According to r2SCAN meta-GGA, monoclinic Hf₄MoS (space group C2/m) has a bulk modulus B_0 of 132 GPa.
At the r2SCAN meta-GGA level, tetragonal NdRuGe (space group P4/nmm) shows a N_5d(E_F) of Nd in states/(eV·Nd atom) of 1.03, a N_4d(E_F) of Ru in states/(eV·Ru atom) of 0.74, a N_4s(E_F) of Ge in states/(eV·Ge atom) of 0.011 and a N_4p(E_F) of Ge in states/(eV·Ge atom) of 0.39.
According to r2SCAN+rVV10, the 155Gd Mössbauer spectrum of tetragonal GdBiCuO₄ (space group I4mm) has an isomer shift δ at the Gd site referred to a source embedded in SmPd₃ of 0.53 mm/s, an eQV_zz(Gd) of -2.25 mm/s, a zz component of the Gd electric-field-gradient tensor in its principal axis system of -5.12 ×10²¹ V/m² and a Gd quadrupolar asymmetry parameter η_Q of 0.02.
According to r2SCAN meta-GGA, monoclinic Au₉Sn (space group C2/m) has an average atomic basin volume of gold from Bader analysis of 18.2 Å^3 and an average atomic basin volume of tin from Bader analysis of 16.8 Å^3.
At the GGA-PBEsol level, tetragonal Ni₃P (trinickel phosphide) (space group I-4) (uniaxial strain ε = -1.2% along [001]) shows a calculated energy band gap of 0.0 eV. In the lab, unstrained Ni3P (I-4) shows a band gap of 0 eV (a metal, no gap).
At the r2SCAN meta-GGA level, a Ni substitutional on Ag (NiAg) in chalcopyrite silver aluminum ditelluride (1 out of 8) shows a cell spin magnetic moment of 1 μB and a largest local magnetic moment (spin contribution) of 0.866 μB.
At the r2SCAN with HSE06 band edges level, H at an interstitial site (Hᵢ) in tetragonal Sr₂GaNbO₆ (space group I4/m) shows a (-/+) thermodynamic transition level above the valence band edge of 3.87 eV and a (-/+) thermodynamic transition level below the conduction band edge of 1.09 eV.
According to r2SCAN+U, rhombohedral ScCrO₃ (scandium chromite) (space group R3c) has a total magnetic moment per atom of 0.0 μB/atom.
According to HSE06 hybrid DFT, a Si antisite on the N site adjacent to H at an interstitial site (Si_N–Hᵢ) in β-trisilicon tetranitride has a metastable (+/2+) thermodynamic transition level above the valence band edge of 2.17 eV, a metastable (+/2+) thermodynamic transition level below the conduction band edge of 3.60 eV, a metastable (0/+) thermodynamic transition level above the valence band edge of 1.38 eV, a metastable (0/+) thermodynamic transition level below the conduction band edge of 4.40 eV, a metastable (-/0) thermodynamic transition level above the valence band edge of 4.98 eV and a metastable (-/0) thermodynamic transition level below the conduction band edge of 0.80 eV.
At the r2SCAN meta-GGA level, triclinic La₂Ti₃O₉ (space group P-1) shows an ω_LO,max of 871 cm^-1.
According to HSE06 hybrid DFT, Y2GeS (space group R-3m) has a bulk modulus B_0 of 72 GPa.
According to r2SCAN meta-GGA, tetragonal Hf₂Ru₅ZnB₂ (space group P4/mbm) has an average volume per atom of 13 A^3/atom.
According to r2SCAN meta-GGA, tetragonal BaCoAl₄Si₂ (space group P4/mmm) has a minimum cobalt–aluminum bond distance d_min of 2.47 angstrom, a smallest silicon–silicon separation d_min of 2.50 angstrom and a minimum barium–silicon bond distance d_min of 3.23 angstrom.
At the r2SCAN meta-GGA level, orthorhombic La₂MnRu₂ (space group Immm) shows a zz component of the La electric-field-gradient tensor in its principal axis system of 5.76 ×10²¹ V/m², a La quadrupolar asymmetry parameter η_Q of 0.16, a La quadrupolar coupling constant C_Q (absolute value) of 28.7 MHz, a max. NQR freq. (La) of 6.13 MHz, a zz component of the Mn electric-field-gradient tensor in its principal axis system of 9.45 ×10²¹ V/m² and a Mn quadrupolar asymmetry parameter η_Q of 0.42.
According to r2SCAN meta-GGA, Zn2GeO4 (space group P4122) has a Zn 3d orbital occupancy per atom of 9.9, a normalized first moment of the occupied Zn 3d projected density of states about the VBM of -4.34 eV, a Ge 4s orbital occupancy per atom of 0.6, a normalized first moment of the occupied Ge 4s projected density of states about the VBM of -7.94 eV, a Ge 4p orbital occupancy per atom of 0.9 and a normalized first moment of the occupied Ge 4p projected density of states about the VBM of -5.03 eV.
According to r2SCAN meta-GGA, BaGaAlO4 (space group C2) (remark: signs depend on the cell's orientation) has a piezoelectric strain coefficient d14 of -4.5 pC/N, a piezoelectric strain coefficient d16 of -15.3 pC/N, a piezoelectric strain coefficient d21 of 1.8 pC/N, a piezoelectric strain coefficient d22 of -10.2 pC/N, a piezoelectric strain coefficient d23 of 2.3 pC/N and a piezoelectric strain coefficient d25 of -7.0 pC/N.
At the HSE06 hybrid DFT level, Zr3SnO8 (space group P2) shows a calculated lowest direct bandgap of 5.35 eV.
According to r2SCAN+U+rVV10, monoclinic Mn(CO₃)(SO₄) (space group P2₁/m) has an average partial charge on manganese by Bader partitioning of 2.05 e, an average partial charge on carbon by Bader partitioning of 2.34 e, an average partial charge on sulfur by Bader partitioning of 4.14 e and an average partial charge on oxygen by Bader partitioning of -1.22 e.
According to r2SCAN meta-GGA, tetragonal AgZn₂GaS₄ (space group I-42m) has a density ρ of 4.42 g/cm3, an energy relative to competing phases of 10 meV atom⁻¹ and a cohesive energy per atom of 3.36 eV per atom.
According to PET-OMat-S (machine-learned potential), TiNbMoCu (space group Pmmm) (1 + 1 superlattice) has a shear modulus (VRH average) of 57.19 GPa, a VRH-averaged elastic modulus E of 153.3 GPa, a ν (Hill average) of 0.341, a longitudinal wave velocity of the polycrystalline aggregate of 5.452 km/s, a polycrystalline transverse sound velocity of 2.681 km/s and a θ_D from elastic constants of 358.2 K.
At the r2SCAN shifted to the HSE06 gap level, monoclinic BiZnF₅ (space group P2₁/c) shows a direct absorption onset at α = 1 μm⁻¹ of 6.43 eV, a calculated absorption edge offset above E_g of 0.49 eV, a direct absorption onset at α = 10 μm⁻¹ of 6.79 eV, a coefficient of direct absorption for 589 nm light of 0.00 per μm and a limiting efficiency of a 0.5-micrometre-thick solar cell based on the direct absorption spectrum of 0.0 %.
At the HSE06 hybrid DFT level, cubic perovskite caesium cadmium fluoride(210) surface (space group Pm-3m) (outermost layer a half layer of CsF, subsurface CdF₂, from the bulk band edges) shows a CBM depth below vacuum of 2.1 eV.
At the r2SCAN meta-GGA level, tetragonal IrIn₂O₆(001) surface (space group P4₂/mnm) (film 14.7 angstroms in thickness) shows a calculated energy band gap of 0.0 eV.
According to r2SCAN+rVV10, GeAs2Te4 (space group P42/m) has a density ρ of 5.04 g/cm3 and a cohesive energy per atom of 2.87 eV per atom. Measurements on GeAs2Te4 (trigonal, R-3m) find a density of 6.26 g/cm³ (X-ray density).